First-principles data

Task: estimate the rev-vdW-DF2 result for a substitutional gold impurity at the germanium site in chalcopyrite-type zinc germanium phosphide (site fraction 1/8) (remark: doubtful: it includes the strain energy of another functional's geometry).
Answer: energy of substitution 1.74 eV

Task: estimate the rVV10 result for Hg substituting for Ag in AgCrP2S6 [P2/c] (1 in 4) (remark: not the ground state).
Answer: energy of substitution 0.52 eV

Q: What does HSE06 give for a substitutional arsenic impurity at the selenium site in tetragonal zinc gallium selenide [P-42m] (site fraction 1/16)?
A: The energy of substitution is 1.70 eV.

Q: What does vdW-DF give for a substitutional tungsten impurity at the molybdenum site in hexagonal MoZrHfN3 [P6_3mc] (site fraction 1/8) (remark: doubtful: it includes the strain energy of another functional's geometry)?
A: The energy of substitution is 0.22 eV.

Task: estimate the OFR2 result for Rh substituting for Te in hexagonal GaTe [P63/mmc] (1 in 16) (remark: doubtful: it includes the strain energy of another functional's geometry).
Answer: energy of substitution 2.43 eV

Q: What does r2SCAN+rVV10 give for a substitutional chromium impurity at the aluminum site (6-fold site) in sillimanite (Al2SiO5) (site fraction 1/8)?
A: The energy of substitution is 2.42 eV.

Q: What does r2SCAN+D3(BJ)-ATM give for Br substituting for S (site 2 of 4) in Nb2MoVS8 [P-6m2] (1 in 24)?
A: The energy of substitution is 1.00 eV.

Task: estimate the HSE06 result for a substitutional zinc impurity at the aluminum site in trigonal AlCo2Si2 [P-3m1] (site fraction 1/9).
Answer: energy of substitution 1.28 eV

Q: What does vdW-DF2 give for a substitutional aluminum impurity at the iron site in orthorhombic Pt3Co3Fe2 [Pmmm] (site fraction 1/8) (remark: doubtful: it includes the strain energy of another functional's geometry)?
A: The energy of substitution is -1.38 eV.

Task: estimate the HSE06 result for a substitutional cadmium impurity at the zinc site (14-fold site) in tetragonal SnGaZn2Pd4 [P4/mmm] (site fraction 1/8).
Answer: energy of substitution 0.18 eV

Task: estimate the r2SCAN+D3(BJ) result for Sb substituting for N (next to 1 P) in Zn2PN3 [Cmc21] (1 in 18).
Answer: energy of substitution 6.09 eV

Q: What does PET-MAD-S 1.6 (machine-learned potential) give for a substitutional barium impurity at the strontium site in monoclinic AuCa2Sr2 [C2/m] (site fraction 1/12) (remark: doubtful: the cells may differ in a second way, such as a distortion that only some of them made, so their differences needn't come from the stated change)?
A: The energy of substitution is 0.01 eV.

Task: estimate the SevenNet-0 (machine-learned potential) result for a substitutional silver impurity at the iridium site (next to 12 Ir) in cubic Ir7Nb [Fm-3m] (site fraction 1/28).
Answer: energy of substitution 1.23 eV

Task: estimate the LDA result for a substitutional sulfur impurity at the bromine site in rhombohedral Zn2RbBO3Br2 [R32] (site fraction 1/8) (remark: doubtful: it includes the strain energy of another functional's geometry).
Answer: energy of substitution 2.98 eV

Q: What does LDA give for a substitutional ruthenium impurity at the cobalt site in B2 cobalt aluminide (site fraction 1/16) (remark: doubtful: it includes the strain energy of another functional's geometry)?
A: The energy of substitution is 0.01 eV.

Task: estimate the rVV10 result for As substituting for P in P2S3 [Pmn21] (1 in 16).
Answer: energy of substitution 0.05 eV